Calculated properties

DD-RSH-CAM gives S on P's site in BaP4Te2 (space group Pnma) (site 4c at 0.1 0.25 0.67) a (1+/1-) transition level above the valence band of 1.04 eV and a (1+/1-) transition level below the conduction band of 0.68 eV.
r²SCAN gives Rh5ZnGa6 (space group Immm) an interband contribution to ε_2 at 0.5 eV of 68, an interband contribution to ε_2 at 0.75 eV of 32, an interband contribution to ε_2 at 1 eV of 28, an interband contribution to ε_2 at 1.25 eV of 18, an interband contribution to ε_2 at 1.5 eV of 15 and an interband contribution to ε_2 at 2 eV of 12.